{"formula": "InZnAgTe3", "sg": "Cm", "xc": "r²SCAN+rVV10", "K/μ": 2.83, "longitudinal sound velocity [km s⁻¹]": 3.41, "shear wave velocity [km s⁻¹]": 1.67, "average sound velocity [km s⁻¹]": 1.88, "Debye temperature θD [K]": 177, "minimum lattice thermal conductivity [W/mK]": 0.38}
{"formula": "olivine-type SnMg2S4", "case": "(121) slab", "xc": "DFT (r2SCAN)", "surface formation energy [J/m^2]": 0.5}